DFT results

Within HSE06, NaN₃ (R3̄m, No. 166) is found to have a unit cell volume (hexagonal axes, Z = 3) of 178.7 Å³.

Within r²SCAN, Cu₂S (Pn3̄m, No. 224) is found to have a unit cell volume (Z = 2) of 118.1 Å³.